Computed values

r²SCAN+U run on NaNiZr2F11 (C2/m) finished: hole mass (along a) = 11 m_e, hole mass (along b) = 20 m_e